According to r²SCAN, BaUP$_{2}$ (barium uranium phosphide) (R$\bar{3}$m) has a volume of the unit cell (hexagonal axes) of 340.3 Å³, a number of formula units Z of 3 and a volume per atom of 28.36 Å³.